Computed values

At the DFT-r2SCAN level, Y4ScPd5 (P4/mmm, #123) shows a permittivity at 633 nm (ε1) of -6.9 and a permittivity at 633 nm (ε2) of 7.9.
According to DFT-r2SCAN, YScRhZn (F-43m) has a permittivity at 633 nm (ε1) of 0.04 and a permittivity at 633 nm (ε2) of 8.2.
According to DFT-r2SCAN, NdIrGe2 (Immm) has a permittivity at 633 nm (ε1) of 6.7 and a permittivity at 633 nm (ε2) of 15.
At the DFT-r2SCAN level, W2RuB2 (Pnnm, #58) shows a permittivity at 633 nm (ε1) of 0.24 and a permittivity at 633 nm (ε2) of 32.